First-principles data

With HSE06 hybrid DFT, we obtain for Ca1 Cu6 Ga2 (P4/mmm, #123) (using the CaCu6Si2 cell parameters) a theoretical bandgap of 0.00 eV.

Calculations on chalcopyrite MgSiAs2 (I-42d) with r2SCAN meta-GGA yield a slope of the CB edge energy vs. temperature at T = 300 K in a fixed cell of -0.14 meV/K, a zero-point renormalization of the conduction band minimum at fixed lattice parameters of -32 meV and a conduction band edge shift at 300 K (fixed lattice) of -59 meV.

With r2SCAN meta-GGA, we obtain for B1 Cu2 In1 Se4 (I-4, #82) (temperature: 300 K) a force from third-order IFCs as % of that from second-order IFCs at classical thermal displacements of 19, a percentage contribution of four-phonon processes to the scattering of heat-carrying phonons of 11 and an off-diagonal contribution to lattice thermal conductivity in percent of 4.

With r2SCAN meta-GGA, we obtain for Mg5 Sr1 Zn2 (Immm, #71) a free-carrier plasma frequency of 5.70 eV, an RMS Fermi velocity of 8.24 ×10⁵ m/s, a ρλ of 12.9 ×10⁻¹⁶ Ω m², a minimum plasma energy ħω_p of 5.21 eV, a maximum Drude plasma frequency of 6.37 eV and a product of bulk resistivity and mean free path (ρ_0λ) along the optimal axis of 11.0 ×10⁻¹⁶ Ω m².

With r2SCAN meta-GGA, we obtain for F6 O4 Sr1 Zr3 (Fm-3m, #225) a mean atoms-in-molecules (AIM) charge on Sr of 1.72 e, a mean atoms-in-molecules (AIM) charge on Zr of 2.77 e, a mean atoms-in-molecules (AIM) charge on O of -1.32 e and a mean atoms-in-molecules (AIM) charge on F of -0.79 e.

With r2SCAN meta-GGA, we obtain for O4 Ru1 Ta1 (I41md, #109) a K/μ of 2.54, a longitudinal speed of sound of 6.72 km/s, a transverse acoustic velocity of 3.41 km/s, a Debye-averaged speed of sound of 3.83 km/s, a T_D of 509 K and a minimum phonon thermal conductivity of 1.5 W m⁻¹ K⁻¹.

With r2SCAN meta-GGA, we obtain for Cr2 O7 Zn1 (P21, #4) a number of 3d electrons per zinc atom in filled states of 9.9, a DOS-weighted average of E − E_VBM over occupied Zn 3d states of -4.27 eV, a number of 3d electrons per chromium atom in filled states of 3.9, a DOS-weighted average of E − E_VBM over occupied Cr 3d states of -3.70 eV, a number of 2p electrons per oxygen atom in filled states of 4.7 and a DOS-weighted average of E − E_VBM over occupied O 2p states of -2.31 eV.

With DFT (PBEsol), we obtain for Ge5C (P21) a theoretical bandgap of 0.00 eV.

With r2SCAN meta-GGA, we obtain for C1 Si3 Tm5 (P63/mcm, #193) a mean Tm Bader volume of 15.9 Å³, a mean Si Bader volume of 30.5 Å³ and a mean C Bader volume of 16.4 Å³.

With r2SCAN meta-GGA, we obtain for Ag2 Ca1 P2 Sr1 (P-3m1, #164) a ν of the strongest IR band of 243 cm⁻¹, a highest infrared intensity among the vibrational modes of 1423 km/mol, an IR intensity summed over all modes of 2586 km/mol and a highest infrared-active longitudinal optical mode frequency of 286 cm⁻¹.

With optB88-vdW, we obtain for Cl2 H1 La1 (P63/mmc, #194) a cell volume per atom of 22.6 Å3/atom.

With r2SCAN meta-GGA, we obtain for Ge1 Mn8 (Fmmm, #69) a rigidity modulus of 36.2 GPa, a Young's modulus of 94.5 GPa, a ν of 0.31, a mass density of 6.40 g cm⁻³, an inverse volume compressibility of 80.9 GPa and an A_U of 10.